{"compound": "BaPtAs", "space_group": "I41md, #109", "method": "r2SCAN+rVV10", "calculated band gap with SOC [eV]": 0.00}
{"compound": "Y0.5Sc0.5VO4", "space_group": "I41/amd, #141", "system": "disordered solid solution", "method": "HSE06", "calculated band gap with SOC [eV]": 4.29, "calculated bandgap bowing coefficient b [eV]": 0.13}
{"compound": "Sr0.1Ba0.9MoO4", "space_group": "I41/a, #88", "system": "disordered solid solution", "method": "HSE06", "calculated band gap with SOC [eV]": 5.54, "calculated bandgap bowing coefficient b [eV]": 0.13}
{"compound": "Mo0.5W0.5O3", "space_group": "P21/c", "system": "random alloy", "method": "HSE06", "calculated band gap with SOC [eV]": 2.76, "calculated bandgap bowing coefficient b [eV]": 0.30}